Sc3MnFe8 (space group R3m) was studied in r2SCAN, where its ρλ along the worst axis equals 15.5 ×10⁻¹⁶ Ω m² and its current spin polarization equals 32 %.
An isolated sheet of TaSnSSe3 (space group Pm) (2L) was studied in LDA, where its density of states N(E) averaged over approximately EF ± 0.2 eV equals 0.402 states/eV per atom.
Within revPBE, fluorite TbO2 (space group Fm-3m) (explicit 4f valence electrons) is found to have a μ_spin(Tb) of 6.21 μ_B. Experiment gives it an ordered moment of 6.25 μB (for Tb).
Within r²SCAN+rVV10, a neutral Se vacancy in W2Se3S (space group P-6m2) (site 2g at 0 0 0.19, Se-rich) is found to have a formation energy E_f of 2.93 eV.
Within r2SCAN, La6Ru3Te (space group P21/m) is found to have a mean Bader charge on lanthanum atoms of 1.15 e, a mean Bader charge on ruthenium atoms of -1.84 e and a mean Bader charge on tellurium atoms of -1.36 e.
CaLaAlO4 (space group I4mm) was studied in r2SCAN, where its calculated energy gap equals 3.45 eV.
ScPt2Ge (space group P63/mmc) was studied in r2SCAN, where its mean Bader charge on scandium atoms equals 1.73 e, its mean Bader charge on platinum atoms equals -1.09 e and its mean Bader charge on germanium atoms equals 0.45 e.
Sr2IrPt3Si4 (space group P-4m2) was studied in r2SCAN, where its shear elastic modulus equals 62.3 GPa, its Young's modulus E equals 161 GPa, its Poisson's ratio σ equals 0.30, its volumetric mass density equals 9.84 g/cm³, its bulk modulus of elasticity equals 131 GPa and its elastic anisotropy index Aᵁ equals 0.30.
amorphous Si41C25B23H11 at 2.275 g/cm³ was studied in r²SCAN with HSE06's shift (remark: a learned potential made the glass; this method failed a lab check: refractive index), where its n (λ = 633 nm) equals 3.357.
CBr2S4 (space group Pna21) was studied in rVV10, where its volume equals 23.9 Å3/atom.
Within r2SCAN, the (11-21) surface of Sr2GeO4 (space group P-3m1) is found to have a surface energy of 0.86 J/m².
Within r2SCAN, Ti5Zn4Ga (space group P4/mmm) is found to have a volume-specific absorption cross-section σ_abs/V of a small sphere in H₂O (400–700 nm) of 16 μm²/μm³ and a volume-specific absorption cross-section σ_abs/V of a small sphere in H₂O (700–1350 nm) of 6.1 μm²/μm³.
γ-TaNO was studied in r2SCAN, where its lowest q = 0 optical phonon frequency ν_opt (minus sign if imaginary) equals 71.72 cm^-1, its one-third of the trace of the high-frequency dielectric tensor equals 6.715 and its isotropically averaged refractive index n(λ → ∞) equals 2.591.
Within r²SCAN with HSE06 band edges, a-HfO2 covered by largely disordered Ir3La, with 4.5 O/nm² at the interface (remark: a learned potential made the glass; doubtful) is found to have a φBp of 3.57 eV.
Within rev-vdW-DF2, Ge3TeS2 (space group P3m1) is found to have a magnetic moment per atom of 0.00 μ_B/atom.
AgVF6 (space group C2/m) was studied in GW (G0W0 from r²SCAN), where its calculated minimum vertical gap between the valence and conduction bands equals 2.12 eV, its Z(VBM) equals 0.56, its quasi-particle pole strength at the conduction band bottom equals 0.58, its calculated band gap with SOC equals 2.04 eV and its calculated Eg^dir (with SOC) equals 2.07 eV.